First-principles data

r2SCAN gives LaCu2InSn (P4/nmm) an ωp of 4.75 eV, a root-mean-square Fermi velocity of 6.61 ×10⁵ m/s, a product of resistivity and mean free path of 15.8 ×10⁻¹⁶ Ω m², a lowest free-carrier plasma energy of 4.09 eV, a maximum plasma frequency of 5.05 eV and a resistivity–mean free path product along the best axis of 14.0 ×10⁻¹⁶ Ω m². r2SCAN+rVV10 gives Ba8P5Se (I-4) an ωp of 1.04 eV, a root-mean-square Fermi velocity of 1.27 ×10⁵ m/s, a product of resistivity and mean free path of 67.8 ×10⁻¹⁶ Ω m², a lowest free-carrier plasma energy of 1.01 eV, a maximum plasma frequency of 1.10 eV and a resistivity–mean free path product along the best axis of 58.3 ×10⁻¹⁶ Ω m². r2SCAN predicts that PtPd2LaSi (P4mm) has an ωp of 4.32 eV, a root-mean-square Fermi velocity of 5.08 ×10⁵ m/s, a product of resistivity and mean free path of 15.2 ×10⁻¹⁶ Ω m², a lowest free-carrier plasma energy of 3.58 eV, a maximum plasma frequency of 5.49 eV and a resistivity–mean free path product along the best axis of 9.73 ×10⁻¹⁶ Ω m². r2SCAN predicts that Ag2Ca (Cmcm) has an ωp of 5.29 eV, a root-mean-square Fermi velocity of 7.57 ×10⁵ m/s, a product of resistivity and mean free path of 14.4 ×10⁻¹⁶ Ω m², a lowest free-carrier plasma energy of 4.64 eV, a maximum plasma frequency of 5.91 eV and a resistivity–mean free path product along the best axis of 12.3 ×10⁻¹⁶ Ω m². r2SCAN gives Mg5Ga6 (P63/mcm) an ωp of 5.99 eV, a root-mean-square Fermi velocity of 8.74 ×10⁵ m/s, a product of resistivity and mean free path of 12.7 ×10⁻¹⁶ Ω m², a lowest free-carrier plasma energy of 4.20 eV, a maximum plasma frequency of 8.50 eV and a resistivity–mean free path product along the best axis of 6.69 ×10⁻¹⁶ Ω m². r2SCAN gives Y6Ru2Cu (Immm) an ωp of 1.63 eV, a root-mean-square Fermi velocity of 1.75 ×10⁵ m/s, a product of resistivity and mean free path of 34.6 ×10⁻¹⁶ Ω m², a lowest free-carrier plasma energy of 1.34 eV, a maximum plasma frequency of 1.79 eV and a resistivity–mean free path product along the best axis of 29.8 ×10⁻¹⁶ Ω m². r2SCAN gives MoPd4Pt (P2/m) an ωp of 5.19 eV, a root-mean-square Fermi velocity of 4.13 ×10⁵ m/s, a product of resistivity and mean free path of 8.46 ×10⁻¹⁶ Ω m², a lowest free-carrier plasma energy of 3.22 eV, a maximum plasma frequency of 6.58 eV and a resistivity–mean free path product along the best axis of 5.36 ×10⁻¹⁶ Ω m². r2SCAN predicts that Zr2Pd4In3 (P-3m1) has an ωp of 3.22 eV, a root-mean-square Fermi velocity of 3.94 ×10⁵ m/s, a product of resistivity and mean free path of 20.5 ×10⁻¹⁶ Ω m², a lowest free-carrier plasma energy of 2.88 eV, a maximum plasma frequency of 3.38 eV and a resistivity–mean free path product along the best axis of 19.0 ×10⁻¹⁶ Ω m². r2SCAN gives PbIrGd2 (P4/mmm) an ωp of 4.04 eV, a root-mean-square Fermi velocity of 5.87 ×10⁵ m/s, a product of resistivity and mean free path of 19.6 ×10⁻¹⁶ Ω m², a lowest free-carrier plasma energy of 1.77 eV, a maximum plasma frequency of 4.79 eV and a resistivity–mean free path product along the best axis of 14.5 ×10⁻¹⁶ Ω m². r2SCAN gives CuSc2B6 (Pbam) an ωp of 3.08 eV, a root-mean-square Fermi velocity of 3.36 ×10⁵ m/s, a product of resistivity and mean free path of 19.6 ×10⁻¹⁶ Ω m², a lowest free-carrier plasma energy of 2.00 eV, a maximum plasma frequency of 4.48 eV and a resistivity–mean free path product along the best axis of 10.0 ×10⁻¹⁶ Ω m². r2SCAN gives MgPdZn11 (C2/m) an ωp of 6.20 eV, a root-mean-square Fermi velocity of 8.80 ×10⁵ m/s, a product of resistivity and mean free path of 12.2 ×10⁻¹⁶ Ω m², a lowest free-carrier plasma energy of 5.56 eV, a maximum plasma frequency of 6.59 eV and a resistivity–mean free path product along the best axis of 11.0 ×10⁻¹⁶ Ω m². r2SCAN predicts that ZrTiFe2 (P4/mmm) has an ωp of 5.60 eV, a root-mean-square Fermi velocity of 5.26 ×10⁵ m/s, a product of resistivity and mean free path of 8.87 ×10⁻¹⁶ Ω m², a lowest free-carrier plasma energy of 5.56 eV, a maximum plasma frequency of 5.62 eV and a resistivity–mean free path product along the best axis of 8.85 ×10⁻¹⁶ Ω m².